Simulation summary

## Ca2BN2F (space group Pnma)
DFT (r2SCAN) results
cell volume V (24 atoms): 332.2 Å³

## Rb2LiHg3F12 (space group C2, No. 5)
DFT (r2SCAN) results
unit cell volume: 669.6 Å³
number of atoms in the cell: 36

## cotunnite-type lead difluoride
DFT (PBEsol) results
unit-cell volume: 188.7 Å³
number of formula units Z: 4

## Na2CuMgBr5 (space group Cmc21, No. 36)
r2SCAN+rVV10 results
cell volume V: 896.4 Å³
number of formula units Z: 4

## CaCd3O4 (space group Pm-3m, No. 221)
PET-OMAD-S (machine-learned potential) results
unit-cell volume: 104.6 Å³
number of formula units Z: 1

## Cs2ZnGe3S8 (space group P21/c)
vdW-DF-cx results
remark: it relaxed far from the starting structure
conventional cell volume (56 atoms): 1507 Å³
volume per atom: 26.91 Å³

## potassium trifluoroargentate(II) (space group Fd-3m, No. 227)
DFT (r2SCAN) results
unit-cell volume (80 atoms): 1406 Å³

## gallium bismuthide (space group Pm-3m, No. 221)
rMS-RPBEl results
conventional cell volume (2 atoms): 50.73 Å³

## YScAl3Si2 (space group Cm)
DFT (r2SCAN) results
volume of the conventional unit cell: 252.0 Å³
number of formula units Z: 2

## PtAu2In2Bi2 (space group C2/m, No. 12)
r2SCAN+rVV10 results
unit cell volume (Z = 2): 336.8 Å³

## Cu2ZnO4 (space group I41/amd)
DFT (r2SCAN) results
unit cell volume: 305.8 Å³
number of formula units Z: 4
volume per atom: 10.92 Å³

## calcium orthostannate (space group Pbam, No. 55)
PBEsol+D3(BJ) results
unit cell volume: 176.7 Å³
number of formula units Z: 2

## Na3(CO3)F (space group R-3c)
DFT (r2SCAN) results
unit cell volume (hexagonal axes, Z = 6): 536.6 Å³

## SrAgZn2Ga (space group Imm2, No. 44)
r2SCAN+SOC results
volume of the conventional unit cell: 209.9 Å³
number of atoms in the cell: 10

## rubidium lead fluoride (space group Pnma, No. 62)
DFT (r2SCAN) results
unit cell volume (Z = 4): 383.4 Å³
volume per atom: 19.17 Å³

## Pt8Ge (space group I4/mmm, No. 139)
DFT (r2SCAN) results
unit cell volume (18 atoms): 273.6 Å³